{"compound": "Heusler ScPd2In", "space_group": "Fm-3m", "method": "PBEsol", "density of electronic states g(E) within roughly 0.2 eV on either side of the Fermi level [states/eV per atom]": 0.496, "average vF [10⁵ m/s]": 6.432, "Hill-averaged shear modulus GH [GPa]": 42.40, "Hill Young's modulus EH [GPa]": 115.3, "second-order elastic constant C11 [GPa]": 163.7, "second-order elastic constant C12 [GPa]": 123.8}
{"compound": "Nb", "space_group": "Im-3m", "system": "at 2 GPa", "method": "vdW-DF-cx", "density of electronic states g(E) within roughly 0.2 eV on either side of the Fermi level [states/eV per atom]": 1.524, "average vF [10⁵ m/s]": 5.642}
{"compound": "RhRu5", "space_group": "P-6m2", "method": "r²SCAN", "density of electronic states g(E) within roughly 0.2 eV on either side of the Fermi level [states/eV per atom]": 0.870, "free-carrier plasma energy averaged over all directions [eV]": 7.932, "Drude plasma frequency for light polarized in the basal plane [eV]": 8.196, "c-axis Drude plasma frequency [eV]": 7.374, "orientationally averaged ρλ figure of merit [10⁻¹⁶ Ω m²]": 5.014, "(ρλ)_ab [10⁻¹⁶ Ω m²]": 4.838}
{"compound": "PdAuSiSb", "space_group": "P3m1", "method": "PBEsol", "density of electronic states g(E) within roughly 0.2 eV on either side of the Fermi level [states/eV per atom]": 0.397, "average vF [10⁵ m/s]": 8.346, "free-carrier plasma energy averaged over all directions [eV]": 6.640, "Drude plasma frequency for light polarized in the basal plane [eV]": 6.929, "c-axis Drude plasma frequency [eV]": 6.020, "orientationally averaged ρλ figure of merit [10⁻¹⁶ Ω m²]": 10.36}
{"compound": "L12 LiAl3", "system": "in the ScAl3 lattice", "method": "PBEsol", "density of electronic states g(E) within roughly 0.2 eV on either side of the Fermi level [states/eV per atom]": 0.332, "average vF [10⁵ m/s]": 11.55}
{"compound": "TiNb2CN2", "space_group": "P-6m2", "method": "PBEsol", "density of electronic states g(E) within roughly 0.2 eV on either side of the Fermi level [states/eV per atom]": 0.674, "Hill-averaged shear modulus GH [GPa]": 167.9, "Hill Young's modulus EH [GPa]": 424.0, "second-order elastic constant C11 [GPa]": 534.4, "second-order elastic constant C12 [GPa]": 190.8, "second-order elastic constant C13 [GPa]": 114.7}
{"compound": "hcp Hf", "method": "PBE", "density of electronic states g(E) within roughly 0.2 eV on either side of the Fermi level [states/eV per atom]": 0.797, "free-carrier plasma energy averaged over all directions [eV]": 4.164, "Drude plasma frequency for light polarized in the basal plane [eV]": 4.105, "c-axis Drude plasma frequency [eV]": 4.279, "orientationally averaged ρλ figure of merit [10⁻¹⁶ Ω m²]": 13.81, "(ρλ)_ab [10⁻¹⁶ Ω m²]": 15.01}
{"compound": "gamma-TiAl", "space_group": "P4/mmm", "system": "(001) biaxial strain, ε = -1.5%", "method": "optB88-vdW", "density of electronic states g(E) within roughly 0.2 eV on either side of the Fermi level [states/eV per atom]": 0.918, "average vF [10⁵ m/s]": 3.657, "free-carrier plasma energy averaged over all directions [eV]": 4.941, "Drude plasma frequency for light polarized in the basal plane [eV]": 5.141, "c-axis Drude plasma frequency [eV]": 4.513, "orientationally averaged ρλ figure of merit [10⁻¹⁶ Ω m²]": 8.592}
{"compound": "C49 TiSi2", "space_group": "Cmcm", "method": "LDA", "density of electronic states g(E) within roughly 0.2 eV on either side of the Fermi level [states/eV per atom]": 0.258, "energy difference ΔE with respect to the Fddd phase [meV/atom]": -11.06}
{"compound": "AgCuPt", "space_group": "F-43m", "method": "PBEsol", "density of electronic states g(E) within roughly 0.2 eV on either side of the Fermi level [states/eV per atom]": 0.311, "Hill-averaged shear modulus GH [GPa]": 28.49, "Hill Young's modulus EH [GPa]": 80.28, "second-order elastic constant C11 [GPa]": 189.2, "second-order elastic constant C12 [GPa]": 125.3, "second-order elastic constant C44 [GPa]": 26.38}
{"compound": "Hf2AlNbN4", "space_group": "I-4m2", "method": "vdW-DF2", "density of electronic states g(E) within roughly 0.2 eV on either side of the Fermi level [states/eV per atom]": 0.234}
{"compound": "LiPt3", "space_group": "Pm-3m", "method": "SCAN", "density of electronic states g(E) within roughly 0.2 eV on either side of the Fermi level [states/eV per atom]": 0.486, "average vF [10⁵ m/s]": 6.378}
{"compound": "Zr2TaC2N", "space_group": "P-3m1", "method": "PBEsol", "density of electronic states g(E) within roughly 0.2 eV on either side of the Fermi level [states/eV per atom]": 0.278, "Hill-averaged shear modulus GH [GPa]": 190.5, "Hill Young's modulus EH [GPa]": 465.8, "second-order elastic constant C11 [GPa]": 520.0, "second-order elastic constant C12 [GPa]": 138.5, "second-order elastic constant C13 [GPa]": 178.2}
{"compound": "Al3N2As", "space_group": "P3m1", "method": "PBE", "density of electronic states g(E) within roughly 0.2 eV on either side of the Fermi level [states/eV per atom]": 0.183}
{"compound": "hcp Ru", "method": "SCAN", "density of electronic states g(E) within roughly 0.2 eV on either side of the Fermi level [states/eV per atom]": 0.724, "average vF [10⁵ m/s]": 7.223}
{"compound": "Sr2HfFeO6", "space_group": "Fm-3m", "system": "(001) biaxial strain, ε = -1.6%", "method": "AM05", "density of electronic states g(E) within roughly 0.2 eV on either side of the Fermi level [states/eV per atom]": 0.358, "DOS spin polarization near EF [%]": -99.97, "maximum site-projected spin moment [μB]": 1.684}
{"compound": "B32 LiZn", "method": "optB88-vdW", "density of electronic states g(E) within roughly 0.2 eV on either side of the Fermi level [states/eV per atom]": 0.309, "average vF [10⁵ m/s]": 10.05, "free-carrier plasma energy averaged over all directions [eV]": 7.853, "orientationally averaged ρλ figure of merit [10⁻¹⁶ Ω m²]": 8.502}
{"compound": "fcc Au", "system": "at 4.5 GPa", "method": "PBE", "density of electronic states g(E) within roughly 0.2 eV on either side of the Fermi level [states/eV per atom]": 0.289, "average vF [10⁵ m/s]": 13.22}
{"compound": "Al2La", "space_group": "Fd-3m", "system": "in the Mg2La lattice", "method": "PBEsol", "density of electronic states g(E) within roughly 0.2 eV on either side of the Fermi level [states/eV per atom]": 0.776}
{"compound": "L12 PtCu3", "method": "PBE", "remark": "doubtful", "density of electronic states g(E) within roughly 0.2 eV on either side of the Fermi level [states/eV per atom]": 0.442, "average vF [10⁵ m/s]": 5.341}
{"compound": "GdCoAgB2", "space_group": "I-4m2", "method": "r²SCAN", "density of electronic states g(E) within roughly 0.2 eV on either side of the Fermi level [states/eV per atom]": 0.555, "DOS spin polarization near EF [%]": -23.68, "maximum site-projected spin moment [μB]": 6.812}
{"compound": "rhombohedral Sb", "space_group": "R-3m", "system": "-1% biaxial strain in the (0001) plane", "method": "PBE", "remark": "doubtful", "density of electronic states g(E) within roughly 0.2 eV on either side of the Fermi level [states/eV per atom]": 0.075}
{"compound": "low-temperature LaIr2Si2", "method": "PBE", "density of electronic states g(E) within roughly 0.2 eV on either side of the Fermi level [states/eV per atom]": 0.387}
{"compound": "CdO", "space_group": "Fm-3m", "system": "+0.8% uniaxial strain along [111]", "method": "PBEsol", "density of electronic states g(E) within roughly 0.2 eV on either side of the Fermi level [states/eV per atom]": 0.044, "energy relative to the unstrained structure [meV/atom]": 0.333, "uniaxial stress (+ tensile, − compressive) [GPa]": 1.035}
{"compound": "AgPt", "space_group": "P-3m1", "system": "in the AgAl lattice", "method": "PBEsol", "density of electronic states g(E) within roughly 0.2 eV on either side of the Fermi level [states/eV per atom]": 0.858}
{"compound": "ScRu", "space_group": "Pm-3m", "system": "on the lattice of ScAg", "method": "PBE", "density of electronic states g(E) within roughly 0.2 eV on either side of the Fermi level [states/eV per atom]": 1.242, "average vF [10⁵ m/s]": 4.193}
{"compound": "SnIn2", "space_group": "Fm-3m", "system": "in the AuIn2 lattice", "method": "PBEsol", "remark": "doubtful", "density of electronic states g(E) within roughly 0.2 eV on either side of the Fermi level [states/eV per atom]": 0.195, "average vF [10⁵ m/s]": 9.251}
{"compound": "Ga3N2As", "space_group": "P3m1", "method": "r²SCAN+rVV10", "density of electronic states g(E) within roughly 0.2 eV on either side of the Fermi level [states/eV per atom]": 0.114, "free-carrier plasma energy averaged over all directions [eV]": 2.684, "Drude plasma frequency for light polarized in the basal plane [eV]": 3.020, "c-axis Drude plasma frequency [eV]": 1.838, "orientationally averaged ρλ figure of merit [10⁻¹⁶ Ω m²]": 48.86, "(ρλ)_ab [10⁻¹⁶ Ω m²]": 39.61}
{"compound": "hcp Y", "space_group": "P6_3/mmc", "system": "(0001) biaxial strain, ε = +1%", "method": "r²SCAN", "density of electronic states g(E) within roughly 0.2 eV on either side of the Fermi level [states/eV per atom]": 1.844, "average vF [10⁵ m/s]": 2.860, "free-carrier plasma energy averaged over all directions [eV]": 3.894, "Drude plasma frequency for light polarized in the basal plane [eV]": 3.184, "c-axis Drude plasma frequency [eV]": 5.021, "orientationally averaged ρλ figure of merit [10⁻¹⁶ Ω m²]": 10.98}
{"compound": "TaGa3", "space_group": "I4/mmm", "system": "+1.2% biaxial strain in the (001) plane", "method": "PBE", "density of electronic states g(E) within roughly 0.2 eV on either side of the Fermi level [states/eV per atom]": 0.238, "energy relative to the unstrained structure [meV/atom]": 4.335, "mean in-plane stress σ∥ (positive = tensile) [GPa]": 3.408}
{"compound": "Nb2WCN2", "space_group": "P-6m2", "method": "PBEsol+SOC", "density of electronic states g(E) within roughly 0.2 eV on either side of the Fermi level [states/eV per atom]": 0.274}
{"compound": "Nb6SiAs", "space_group": "Pm-3", "method": "revPBE", "density of electronic states g(E) within roughly 0.2 eV on either side of the Fermi level [states/eV per atom]": 0.975}